First-principles data

* NbO in Pm-3m, single gallium impurity atom: DFT-r2SCAN (remark: it replaces Nb; with a chemical potential of -0.38 eV for the replaced atom) E$_{sol}$ relative to the pure solute element 1.59 eV
* D024 TiPd3 in P63/mmc, dilute Cu solute: DFT-r2SCAN (remark: it replaces Ti; with a chemical potential of -2.16 eV for the replaced atom) E$_{sol}$ relative to the pure solute element -0.57 eV
* Ti4CN3 in Pm-3m, dilute Cu solute: DFT-r2SCAN (remark: it replaces Ti; with a chemical potential of -2.13 eV for the replaced atom) E$_{sol}$ relative to the pure solute element 2.48 eV
* Y3NiIr2In3 in P-62m, dilute Al solute: DFT-r2SCAN (remark: it replaces In; with a chemical potential of -0.73 eV for the replaced atom) E$_{sol}$ relative to the pure solute element -0.95 eV